{"formula": "MnPd", "sg": "R-3m", "xc": "r²SCAN", "remark": "not the ground state", "total magnetic moment [μB per formula unit]": 4.44}
{"formula": "tetragonal In2RaTe4", "sg": "I422", "xc": "r²SCAN+rVV10", "total magnetic moment [μB/formula unit]": 0.00}
{"formula": "CaNiO2", "sg": "P4/mmm", "xc": "PBEsol", "net moment [μB/formula unit]": 0.47}
{"formula": "orthorhombic CuNi", "sg": "Pmmn", "xc": "HSE06", "remark": "other calculations of this phase find no net moment", "total magnetic moment [μB/formula unit]": 0.89}
{"formula": "NiMnF4", "sg": "I41md", "xc": "r²SCAN+U", "total spin moment [μB/formula unit]": 0.00}
{"formula": "monoclinic P4O9", "sg": "P21/m", "xc": "r²SCAN+rVV10", "total spin moment [μB/formula unit]": 0.00}
{"formula": "hexagonal VPO4", "sg": "P63mc", "xc": "r²SCAN+U", "magnetic moment [μB per formula unit]": 0.00}
{"formula": "rhombohedral CdLaCsTe3", "sg": "R3m", "xc": "r²SCAN", "magnetic moment [μB/formula unit]": 0.00}
{"formula": "orthorhombic MnSc2S3", "sg": "Immm", "xc": "LDA", "remark": "not the ground state", "magnetic moment [μB per formula unit]": 4.04}
{"formula": "trigonal MoAl7Ag8O16", "sg": "P-3m1", "xc": "r²SCAN", "magnetic moment [μB/formula unit]": 0.00}
{"formula": "LiSc2Te4", "sg": "C2/m", "xc": "r²SCAN+rVV10", "magnetic moment [μB per formula unit]": 0.00}
{"formula": "tetragonal Ni2TiSi2", "sg": "I4/mmm", "xc": "r²SCAN", "magnetic moment [μB/formula unit]": 0.36}